{"formula": "Al3IrHf3Si2", "sg": "P-62m, hexagonal", "xc": "MACE-MPA-0 (machine-learned potential)", "formation enthalpy [eV/atom]": -0.78}
{"formula": "BiSe2", "sg": "C2/m", "xc": "r2SCAN+rVV10", "formation enthalpy [eV/atom]": -0.29}
{"formula": "Ta6CN2", "sg": "P-31m, trigonal", "xc": "r2SCAN+rVV10", "formation enthalpy [eV/atom]": -0.95}
{"formula": "Sn6Sr2Ba", "sg": "P6/mmm, hexagonal", "xc": "DFT (r2SCAN)", "formation enthalpy [eV/atom]": -0.51}
{"formula": "ordered Mg0.4Zn0.6Se", "sg": "I-4m2, tetragonal", "xc": "optB86b-vdW", "remark": "doubtful: it includes the strain energy of another functional's geometry", "formation enthalpy [eV/atom]": -0.90}
{"formula": "Al3Ta2", "sg": "Fdd2, orthorhombic", "xc": "DFT (LDA)", "remark": "doubtful: it includes the strain energy of another functional's geometry", "formation enthalpy [eV/atom]": -0.20, "experimental value": "Al3Ta2 (phase not stated): formation enthalpy -94.6 kJ/mol, or -0.196 eV/atom (298 K, Knudsen effusion mass spectrometry)"}
{"formula": "AgYS2", "sg": "C2/m, monoclinic", "xc": "hybrid DFT (HSE06)", "formation enthalpy [eV/atom]": -1.55}
{"formula": "Ag3Br2Cl3", "sg": "Cm, monoclinic", "xc": "r2SCAN+rVV10", "formation enthalpy [eV/atom]": -0.48}
{"formula": "W2RuN", "sg": "P-6m2", "xc": "BLYP", "formation enthalpy [eV/atom]": -0.14}
{"formula": "cadmium tin diphosphide chalcopyrite", "xc": "LAK", "formation enthalpy [eV/atom]": -0.22, "experimental value": "formation enthalpy -89.8 kJ/mol"}
{"formula": "YLaGe", "sg": "Cm, monoclinic", "xc": "DFT (r2SCAN)", "formation enthalpy [eV/atom]": -0.71}
{"formula": "PdRhP", "sg": "P4/nmm, tetragonal", "xc": "DFT (r2SCAN)", "formation enthalpy [eV/atom]": -0.69}
{"formula": "NaVWO6", "sg": "Cm", "xc": "DFT (r2SCAN)", "formation enthalpy [eV/atom]": -2.40}
{"formula": "Au2RbPSe4", "sg": "I222, orthorhombic", "xc": "r2SCAN-L", "formation enthalpy [eV/atom]": -0.41}
{"formula": "tetragonal lanthanum iron oxyarsenide", "xc": "DFT (r2SCAN)", "formation enthalpy [eV/atom]": -2.01}
{"formula": "RuAlBa2O6", "sg": "Fm-3m, cubic", "xc": "DFT (r2SCAN)", "formation enthalpy [eV/atom]": -2.53}
{"formula": "K2Ba3Br8", "sg": "Cmmm", "xc": "r2SCAN+rVV10", "formation enthalpy [eV/atom]": -2.29}
{"formula": "ScNb2B6", "sg": "P6/mmm", "xc": "DFT (r2SCAN)", "formation enthalpy [eV/atom]": -0.91}
{"formula": "Ti5NbC3N3", "sg": "P4mm, tetragonal", "xc": "DFT (LDA)", "formation enthalpy [eV/atom]": -1.50}
{"formula": "AgY2In", "sg": "P4/mmm, tetragonal", "xc": "hybrid DFT (HSE06)", "formation enthalpy [eV/atom]": -0.51}
{"formula": "AgFeO4", "sg": "I41/a, tetragonal", "xc": "AM05", "remark": "doubtful: it includes the strain energy of another functional's geometry", "formation enthalpy [eV/atom]": -0.57}
{"formula": "La4Sb2O", "sg": "I4/mmm, tetragonal", "xc": "r2SCAN+rVV10", "formation enthalpy [eV/atom]": -1.75}
{"formula": "InB3N4", "sg": "P-4m2, tetragonal", "xc": "DFT (r2SCAN)", "formation enthalpy [eV/atom]": -0.55}
{"formula": "MgAlO5As", "sg": "C2/c, monoclinic", "xc": "DFT (r2SCAN)", "formation enthalpy [eV/atom]": -2.39}